Simulation summary

With PET-OMAD-S (machine-learned potential), we obtain for AgAu2Sn2 (P-3m1) a cell volume V of 109.1 Å³ and a number of atoms in the cell of 5.

With r2SCAN, we obtain for AlRu2Si2 (P-3m1) a unit-cell volume (5 atoms) of 71.47 Å³.

Calculations on InGaAlN3 (Cm) with PBE yield a cell volume V of 305.4 Å³, a number of formula units Z of 4 and a volume per atom of 12.73 Å³.

Calculations on Hg6S2SeTe3 (P31m) with Stillinger-Weber (force field) yield a unit cell volume (12 atoms) of 355.5 Å³ and a volume per atom of 29.63 Å³.

With PBEsol, we obtain for Co3CuInSn (P3m1) a unit cell volume of 79.51 Å³ and a number of atoms in the cell of 6.

With r2SCAN, we obtain for AgF4Sr (I4/mcm) a cell volume (Z = 4) of 370.1 Å³ and a volume per atom of 15.42 Å³.

With PBE+D3(BJ), we obtain for SSeZr (P3m1) a volume of the conventional unit cell (9 atoms) of 207.8 Å³ and a volume per atom of 23.09 Å³.

Calculations on AlPt2 (P63/mmc) with r2SCAN+SOC yield a unit-cell volume (6 atoms) of 88.24 Å³.